VAs (I4_1md) was studied in DFT-r2SCAN, where its real part ε1 of the complex permittivity for 633 nm light equals 5.7 and its absorptive part ε2 of the complex permittivity for 633 nm light equals 21.
Within MACE-MPA-0 (machine-learned potential), PbPtO4 (I4_1md) is found to have a formation enthalpy of -0.8 eV/atom.
LaMgCu4 (F-43m) was studied in DFT-r2SCAN, where its density equals 7.02 g/cm^3, its formation energy ΔEcp relative to the most competing phases equals 23 meV per atom, its cohesive energy of the solid equals 3.69 eV/atom and its DOS(EF) equals 0.49 per eV per atom.
Within r2SCAN+rVV10, KZnSbS3 (P2_1/m) is found to have an energy above the convex hull of 57 meV per atom, a cohesive energy of the solid of 3.29 eV/atom, a density of 3.37 g/cm^3 and a formation energy with SOC of -0.842 eV/atom.
Measurements on GaAs (F-43m) find a defect level above the valence band of 0.14 eV (for Cu, acceptor, one of five levels), a defect level above the valence band of 0.47 eV (for Cu, double acceptor, second ionization) and a defect level above the valence band of 0.44 eV (for Cu, second acceptor level, Cu2-, substitutional). Measurements on GaAs (zincblende, F-43m) find a defect level above the valence band of 0.145 eV (for Cu, acceptor). Within r2SCAN with HSE06 band edges, Ga-site Cu in zinc blende GaAs (F-43m) (remark: further charges may be stable) is found to have an acceptor ionization energy (0/−) of 0.20 eV, an E_CBM - E(0/−) of 1.15 eV, an E(−/2−) - E_VBM of 0.56 eV and an E_CBM - E(−/2−) of 0.80 eV.
In experiments on B2S3 (amorphous, vitreous), the density is 1.55 g/cm³. In experiments on B2S3 (phase not stated), the cohesive energy is 4.4 eV per atom (heats of formation). Within r2SCAN+rVV10, B2S3 (R-3c) is found to have an energy above the convex hull of 79 meV per atom, a cohesive energy of the solid of 4.77 eV/atom and a density of 2.19 g/cm^3.
K2Na2GeO4 (C2/m) was studied in TASK (remark: doubtful), where its hole effective mass (harmonic mean over directions) equals 3.080 m_0.
Within DFT-PBEsol, CsNa2AsSe4 (I-42m) (remark: without LO-TO splitting) is found to have a maximum zone-center phonon frequency (no LO-TO splitting) of 286 cm-1.
N-type carriers in AsOF (Cc) was studied in HSE06+SOC, where its maximum PF/τ at 300 K with a Seebeck coefficient of at least 100 μV/K in magnitude equals 22 ×10¹⁰ W/(m K² s).
Within DFT-r2SCAN, Hg (P6/mmm) is found to have a formation enthalpy of 0.0 eV/atom.
Rb2BaZn3F12 (R-3m) was studied in DFT-HSE06, where its calculated band gap equals 0.0 eV.
AgGaSiS4 (I-4) was studied in DFT-r2SCAN, where its no equals 2.341 and its nc equals 2.324.
Pnma CaH2(001) on P-4m2 AlInAs2(001) [zincblende (100)] was studied in r2SCAN+rVV10 with HSE06 band edges, where its hole barrier from the film into the substrate equals -1.99 eV.
spinel Cu2GeO4 (I41/amd) was studied in DFT-r2SCAN, where its compression modulus equals 108 GPa.
Pr5As2O10Cl (C2/m) was studied in DFT-r2SCAN, where its modulus of elasticity in shear equals 38.9 GPa, its modulus of elasticity in tension equals 103 GPa, its Poisson ratio equals 0.32, its density equals 5.90 g/cm^3, its bulk modulus −V(∂P/∂V) equals 91.5 GPa and its universal anisotropy index A^U equals 1.6.
Ba2Ni2ClF7 (P2_1/m) was studied in r2SCAN+U, where its 1D u_rms(Ba) at 298 K equals 0.094 Å, its 1D u_rms(Ni) at 298 K equals 0.083 Å, its 1D u_rms(Cl) at 298 K equals 0.106 Å and its 1D u_rms(F) at 298 K equals 0.116 Å.
Within r2SCAN+rVV10, Tl4SnSe3 (I4/mcm) is found to have a real part ε1 of the complex permittivity for 633 nm light of 21 and an absorptive part ε2 of the complex permittivity for 633 nm light of 17.
Within r2SCAN shifted to the HSE06 gap+SOC, BiB2O4F (P3_2) is found to have a refractive index at 589 nm (E ⊥ c) of 1.94 and an index of refraction along c at a wavelength of 589 nm of 1.98.
Cu2MgSiTeSe3 (Cm) (at 300 K) was studied in DFT-r2SCAN, where its lattice thermal conductivity along the a axis equals 4.2 W/m-K, its κL along b equals 4.7 W/m-K and its κL,c equals 4.1 W/m-K.
A neutral F monovacancy (site 1 of 3) in a sheet of In3SeF7 (33-atom simulation cell) was studied in HISS (remark: doubtful), where its electron affinity equals 4.0 eV.
Lu2ThS3 (P-3m1) was studied in DFT-r2SCAN, where its Fermi-level density of states g(EF) in the presence of SOC equals 0.43 per eV per atom.
HoSBr (Pmmn) (on the lattice of HoSI) was studied in rev-vdW-DF2, where its average nearest-neighbor distance ⟨dNN⟩ equals 2.760 Å and its mean bond length between the Br site and its 2 nearest neighbours equals 2.836 Å.
C3H4BrN3O3Pb (Pna2_1) was studied in DFT-HSE06, where its calculated band gap equals 4.3 eV.
the TiNi2Cu (001) surface (Pmmn) (outermost layer Ti, subsurface Cu) was studied in DFT-r2SCAN, where its isotropic surface stress f (tensile positive) equals 2.0 N/m.
Within DFT-r2SCAN, Ca2BiZnO5 (Cmc2_1) (remark: without LO-TO splitting) is found to have a maximum zone-center phonon frequency (no LO-TO splitting) of 562 cm-1.
Gd2ZrO5 (Cmcm) was studied in DFT-r2SCAN, where its TN equals 3.9 K, its magnetic ordering temperature in the mean-field approximation equals 12 K and its paramagnetic Curie–Weiss temperature equals -16 K.
ordered Cd0.2Zn0.8S0.4Se0.6 (R3m) was studied in MACE-MPA-0+D3(BJ) (machine-learned potential), where its C44 equals 18.50 GPa, its VRH Poisson's ratio equals 0.338, its longitudinal wave velocity of the polycrystalline aggregate equals 4.377 km s⁻¹, its transverse wave speed cT in a polycrystalline solid equals 2.166 km s⁻¹ and its ΘD (elastic) equals 256.1 K.
N-type carriers in Pd3V2S8 (P-3m1) was studied in HSE06+SOC, where its maximum power factor divided by relaxation time at 300 K equals 8.7 ×10¹⁰ W/(m K² s), its maximum power factor divided by relaxation time at 600 K equals 19 ×10¹⁰ W/(m K² s) and its maximum power factor divided by relaxation time at 900 K equals 27 ×10¹⁰ W/(m K² s).
C16H8F2N2O2 (P2_1/c) was studied in r2SCAN+rVV10, where its principal EFG component Vzz at the O site equals -15.6 ×10²¹ V/m², its ηQ(O) equals 0.05, its O quadrupolar coupling constant CQ (absolute value) equals 9.66 MHz, its highest O NQR frequency equals 2.90 MHz, its principal EFG component Vzz at the N site equals -7.11 ×10²¹ V/m² and its ηQ(N) equals 0.39.
Within r2SCAN with HSE06 band edges, a Si monovacancy in CuInSiS4 (I-4) (defect formation energy minimized over growth conditions) (remark: further charges may be stable) is found to have a charge-state -4 formation energy (EF at the VB maximum) of 11.19 eV.
Within DFT-r2SCAN, the CuRu2O6 (100) surface (P4_2/mnm) (outermost layer 3 O, subsurface CuRu2) is found to have a site-projected magnetic moment of the outermost Cu atoms of 0.56 μB.
Within DFT-PBEsol, the Cd3S2Te (11-20) surface (P3m1) (t_film = 6.4 Å) is found to have a surface electron affinity of 4.0 eV.